Calculated properties

PBEsol+DMFT run on TaFeAs in P-62m finished: coefficient of the T-linear term in the electronic heat capacity = 19.122 mJ/(mol K²)